Simulation summary

monoclinic Al₄As₂NP [Cm]
functional: GFN1-xTB (tight binding)
volume of the unit cell (16 atoms): 304.3 Å³

monoclinic C₂Ti₃Zr [Pm]
functional: r2SCAN
volume of the unit cell: 85.35 Å³
number of formula units Z: 1
volume per atom: 14.22 Å³

trigonal Br₂CGdY [P3m1]
functional: r2SCAN+rVV10
volume of the unit cell (Z = 1): 120.2 Å³
volume per atom: 24.04 Å³

tetragonal Al₂GaIn₂N₅ [I-4m2]
functional: r2SCAN
volume of the unit cell: 250.6 Å³
number of formula units Z: 2
volume per atom: 12.53 Å³

CaMgScIn [F-43m]
functional: r2SCAN
volume of the unit cell (16 atoms): 404.7 Å³

tetragonal GeRu₂Ta [I4/mmm]
functional: r2SCAN
volume of the unit cell (Z = 2): 117.8 Å³
volume per atom: 14.73 Å³

EuBeSi2N4 [P-62c]
functional: r2SCAN
volume of the unit cell: 191.5 Å³
number of formula units Z: 2

NiAs-type manganese arsenide
functional: RPBE
volume of the unit cell (Z = 2): 68.00 Å³
volume per atom: 17.00 Å³

cubic InLi₂Rh [F-43m]
functional: rev-vdW-DF2
volume of the unit cell: 251.1 Å³
number of formula units Z: 4

CaLi4Sb2 [R-3m]
functional: SevenNet-0 (machine-learned potential)
volume of the unit cell (hexagonal axes, Z = 3): 461.3 Å³
volume per atom: 21.97 Å³

omega-titanium
functional: PBEsol
volume of the unit cell (3 atoms): 49.34 Å³
volume per atom: 16.45 Å³

vacancy-ordered double perovskite Cs2SnCl6 [Fm-3m]
functional: PBEsol
volume of the unit cell: 1101 Å³
number of formula units Z: 4
volume per atom: 30.59 Å³

orthorhombic Ga₂O₉Sc₄ [Cmc2₁]
functional: PBE0
volume of the unit cell: 673.8 Å³
number of formula units Z: 4

monoclinic GaScZn₂ [Cm]
functional: r2SCAN
volume of the unit cell: 672.0 Å³
number of atoms in the cell: 40

orthorhombic Ga₃In₂Sb₅ [Imm2]
functional: r2SCAN
volume of the unit cell: 625.5 Å³
number of formula units Z: 2
volume per atom: 31.27 Å³

tetragonal As₂AuGa₃Te₂ [P-4m2]
functional: r2SCAN
volume of the unit cell (8 atoms): 210.6 Å³
volume per atom: 26.33 Å³

triclinic CRuZr₆ [P-1]
functional: HSE06
volume of the unit cell (Z = 1): 157.7 Å³

tetragonal Pb₄SSe₃ [P4/mmm]
functional: r2SCAN
volume of the unit cell: 230.4 Å³
number of formula units Z: 1

rhombohedral AgO₃RbSn₂ [R-3m]
functional: HSE06
volume of the unit cell (hexagonal axes, 21 atoms): 433.5 Å³

hexagonal C₂GaV [P6₃mc]
functional: PET-OMAD-S (machine-learned potential)
volume of the unit cell (8 atoms): 94.86 Å³
volume per atom: 11.86 Å³

orthorhombic Ba₃Ca₄O₂₄Re₈Sr [Pmm2]
functional: HSE06
volume of the unit cell: 495.6 Å³
number of formula units Z: 1
volume per atom: 12.39 Å³

orthorhombic SnTa₅ [Cmmm]
functional: PET-MAD-S 1.6 (machine-learned potential)
volume of the unit cell: 220.6 Å³
number of atoms in the cell: 12

trigonal GeMg₃P₆Si₂ [P31m]
functional: r2SCAN
volume of the unit cell: 259.8 Å³
number of atoms in the cell: 12

Sn3Si6C [Imm2]
functional: PET-OMat-S (machine-learned potential)
volume of the unit cell (20 atoms): 443.1 Å³
volume per atom: 22.16 Å³

cubic cadmium(II) fluoride
functional: PET-MAD-S 1.6 (machine-learned potential)
volume of the unit cell (Z = 4): 155.9 Å³

C10H10Cl2CuN2 [P21/c]
functional: r2SCAN+rVV10
volume of the unit cell: 531.0 Å³
number of formula units Z: 2

rhombohedral CsKO₆S₂Zn [R3m]
functional: SevenNet-0 (machine-learned potential)
volume of the unit cell (hexagonal axes): 528.8 Å³
number of formula units Z: 3

monoclinic Bi₃F₁₆Fe₂Sb [Cm]
functional: HSE06
volume of the unit cell: 663.3 Å³
number of atoms in the cell: 44

ZnMnGa4Se8 [P-4]
functional: r2SCAN+rVV10
volume of the unit cell: 338.1 Å³
number of formula units Z: 1

RbAgZnO2 [I4mm]
functional: LDA
volume of the unit cell: 173.8 Å³
number of atoms in the cell: 10

tetragonal CrN₄SZn₄ [I-4]
functional: r2SCAN+rVV10
volume of the unit cell: 247.6 Å³
number of formula units Z: 2

monoclinic F₅FeSr [Cm]
functional: r2SCAN+U
volume of the unit cell: 208.0 Å³
number of formula units Z: 2